Computed values

When ScAl<sub>4</sub>InN<sub>6</sub> [C2/m] is calculated with PET-MAD-S 1.6 (machine-learned potential), the unit-cell volume is 228.8 Å³ and the number of formula units Z is 2.
We ran r2SCAN on TlPbBi [Imm2] and found that its unit-cell volume (6 atoms) is 194.1 Å³.
We ran LDA on WRh4 [I4/mmm] and found that its unit-cell volume (10 atoms) is 136.7 Å³.
We ran r2SCAN on CaSc<sub>7</sub>Hf<sub>16</sub>N<sub>16</sub> [Fmmm] and found that its unit-cell volume is 2272 Å³, its number of formula units Z is 4 and its volume per atom is 14.20 Å³.
When caesium oxide [P2<sub>1</sub>/c] is calculated with r2SCAN+rVV10, the unit-cell volume is 370.6 Å³ and the number of atoms in the cell is 12.
We ran LAK on α-cobalt iodide [P-3m1] and found that its unit-cell volume is 100.5 Å³ and its number of formula units Z is 1.
We ran PBEsol on K<sub>3</sub>MgCoBiO<sub>6</sub> [C2] and found that its unit-cell volume is 323.6 Å³, its number of atoms in the cell is 24 and its volume per atom is 13.48 Å³.
When AgScTe<sub>2</sub> [I-42d] is calculated with PBEsol, the unit-cell volume (16 atoms) is 520.8 Å³.
When In<sub>6</sub>CS [P-6m2] is calculated with PBE, the unit-cell volume (Z = 1) is 225.4 Å³ and the volume per atom is 28.17 Å³.
We ran r2SCAN+D3(BJ)-ATM on wurtzite-derived magnesium germanium nitride and found that its unit-cell volume is 186.4 Å³ and its number of atoms in the cell is 16.
When Tl3VCl7 [Cm] is calculated with r2SCAN+U+rVV10, the unit-cell volume is 612.0 Å³, the number of atoms in the cell is 22 and the volume per atom is 27.82 Å³.
We ran PBE+D3(BJ) on VSnS4 [P2/m] and found that its unit-cell volume (6 atoms) is 116.9 Å³.
When Zn<sub>2</sub>OSe [I-42d] is calculated with SevenNet-l3i5 (machine-learned potential), the unit-cell volume (Z = 4) is 277.1 Å³ and the volume per atom is 17.32 Å³.
When Y3GaN [Pm-3m] is calculated with r2SCAN, the unit-cell volume (5 atoms) is 106.2 Å³.
We ran AM05+U on O3-NaCoO2 [R-3m] and found that its unit-cell volume (hexagonal axes, 12 atoms) is 111.3 Å³.
We ran r2SCAN on RhAl5 [Pmma] and found that its unit-cell volume (Z = 2) is 196.9 Å³.
We ran SevenNet-0+D3(BJ) (machine-learned potential) on SrPb2Zr2Nb2O12 [R-3m] and found that its unit-cell volume (hexagonal axes) is 823.9 Å³, its number of formula units Z is 3 and its volume per atom is 14.45 Å³.
When TaNbO4 [Cmmm] is calculated with PET-OMat-S (machine-learned potential), the unit-cell volume (12 atoms) is 146.0 Å³.
When MgRhIn<sub>4</sub> [I4/mcm] is calculated with r2SCAN, the unit-cell volume is 519.4 Å³ and the number of atoms in the cell is 24.
When ZnNi5V4O16 [C2/m] is calculated with PBEsol, the unit-cell volume (52 atoms) is 540.9 Å³.
When 3R-WS2 [R3m] is calculated with rVV10, the unit-cell volume (hexagonal axes) is 167.1 Å³ and the number of formula units Z is 3.
When Sc<sub>2</sub>CoAg [P4/mmm] is calculated with PBEsol, the unit-cell volume is 67.85 Å³, the number of atoms in the cell is 4 and the volume per atom is 16.96 Å³.
When NaCuIn<sub>2</sub>Se<sub>4</sub> [I-42m] is calculated with PBEsol, the unit-cell volume (Z = 2) is 430.6 Å³.
When boron nitride [R3m] is calculated with r2SCAN, the unit-cell volume (hexagonal axes, 30 atoms) is 177.1 Å³ and the volume per atom is 5.902 Å³.
When MgPdTe<sub>4</sub> [P2<sub>1</sub>/c] is calculated with PBEsol, the unit-cell volume is 316.2 Å³, the number of atoms in the cell is 12 and the volume per atom is 26.35 Å³.
When Li<sub>3</sub>HF<sub>2</sub> [P-3m1] is calculated with r2SCAN, the unit-cell volume (Z = 1) is 48.03 Å³ and the volume per atom is 8.005 Å³.
We ran PBEsol on CaRh2Zn3 [P6/mmm] and found that its unit-cell volume is 99.36 Å³ and its number of atoms in the cell is 6.
We ran r2SCAN on SrTaO2N [Imma] and found that its unit-cell volume (20 atoms) is 262.0 Å³ and its volume per atom is 13.10 Å³.
We ran r2SCAN+U on Rb<sub>3</sub>Pb<sub>2</sub>MnF<sub>9</sub> [P-3m1] and found that its unit-cell volume is 291.8 Å³ and its number of atoms in the cell is 15.
When Ga<sub>6</sub>NAs<sub>5</sub> [P3m1] is calculated with r2SCAN, the unit-cell volume (Z = 1) is 250.1 Å³ and the volume per atom is 20.84 Å³.
We ran r2SCAN on CuAu<sub>2</sub>BiIn [P3m1] and found that its unit-cell volume (Z = 1) is 105.5 Å³ and its volume per atom is 21.11 Å³.
We ran PBE+D3 on ordered Ga<sub>0.6</sub>Al<sub>0.4</sub>As<sub>0.4</sub>Sb<sub>0.6</sub> [R3m] and found that its unit-cell volume (hexagonal axes, 30 atoms) is 809.6 Å³.